First-principles data

1. Be2V2O7 (C2/c, #15): r²SCAN+rVV10 cell volume 466.0 Å³, number of formula units Z 4
2. NbReSi4 (P-1): PET-OMAD-S (machine-learned potential) unit cell volume 81.31 Å³, number of atoms in the cell 6
3. Li2CuO3 (C2/m, #12): r²SCAN+U+rVV10 unit cell volume (Z = 4) 197.0 Å³
4. CuAg2C3N3S3 (Cm, #8): HSE06 hybrid DFT conventional cell volume (Z = 2) 516.8 Å³, volume per atom 21.53 Å³
5. C4H6S (C2/c, #15): HSE06+D3(BJ) cell volume V 1405 Å³, number of atoms in the cell 132
6. Zr2CN (P-3m1, #164): r2SCAN meta-GGA cell volume (Z = 1) 50.39 Å³, volume per atom 12.60 Å³
7. GdLaO3 (P63/mmc, #194): r2SCAN meta-GGA cell volume V (Z = 2) 174.1 Å³
8. Fe2As (P4/nmm): rev-vdW-DF2 unit cell volume 75.24 Å³, number of formula units Z 2
9. Ag2Cu3 (P4/nmm, #129): r2SCAN meta-GGA conventional cell volume (Z = 2) 137.9 Å³, volume per atom 13.79 Å³
10. Cu2Ga5O2N (Pmm2): r2SCAN meta-GGA cell volume V 150.0 Å³, number of atoms in the cell 10
11. YB (Cmcm, #63): r2SCAN meta-GGA unit-cell volume 147.7 Å³, number of atoms in the cell 8
12. InAlN2 (R3m): r2SCAN meta-GGA conventional cell volume (hexagonal axes, 12 atoms) 155.1 Å³
13. Cd2SnO4 (cadmium orthostannate) (Pbam, #55): SevenNet-l3i5 (machine-learned potential) unit cell volume 186.4 Å³, number of atoms in the cell 14
14. Zn8SeTe7 (Pmm2): optPBE-vdW unit cell volume 466.7 Å³, number of formula units Z 1
15. Sc2IrAg (Fm-3m, #225): DFT (PBEsol) cell volume 280.5 Å³, number of atoms in the cell 16
16. Cd2HgSe2Te (Imm2, #44): HSE06 hybrid DFT unit cell volume 373.3 Å³, number of formula units Z 2
17. ordered Sc0.25In0.25Al0.5N (Pm, #6): SevenNet-l3i5+D3(BJ) (machine-learned potential) conventional cell volume (8 atoms) 99.26 Å³, volume per atom 12.41 Å³
18. YAM (yttrium aluminum monoclinic): r2SCAN meta-GGA volume of the unit cell (60 atoms) 814.8 Å³
19. KBiO2 (R-3m, #166): DFT (PBE) cell volume V (hexagonal axes) 215.0 Å³, number of formula units Z 3
20. Sc5MgGa3 (P63/mcm, #193): r2SCAN meta-GGA unit cell volume (18 atoms) 360.2 Å³
21. Mn2AuC (R-3m, #166): r2SCAN meta-GGA conventional cell volume (hexagonal axes, Z = 3) 147.2 Å³, volume per atom 12.27 Å³
22. MgZn3S4 (Amm2): rev-vdW-DF2 cell volume 346.8 Å³, number of formula units Z 2, volume per atom 21.68 Å³
23. ordered Sr0.5Ca0.5RuGe (P4mm, #99): AM05 volume of the unit cell (6 atoms) 129.5 Å³
24. Rh3In6Te (Fmm2, #42): r2SCAN meta-GGA cell volume (80 atoms) 1672 Å³, volume per atom 20.90 Å³